At the PBEsol level, ordered Mg₀.₂₅Hg₀.₃₇₅Zn₀.₃₇₅Se (P3m1, No. 156) shows a lowest optical phonon at the zone centre (negative if imaginary) of 15.01 cm⁻¹ and a lattice thermal conductivity across the c axis at 300 K of 1.839 W/(m K).

According to r²SCAN, As₂H₃NaO₇ (C2/m, No. 12) has a r2SCAN gap without the coupling of 4.26 eV.

At the r²SCAN level, B₄Fe₃Mn (C2/c, No. 15) shows an energy of formation of -0.32 eV/atom.

According to r²SCAN+rVV10, AsMnTe₄ (P2/m, No. 10) has a layer net moment of 2.71 μB per formula unit, a layer thickness between outermost nuclei of 3.32 Å, a layer spacing in the crystal of 6.32 Å and a shortest contact between layers of 3.56 Å.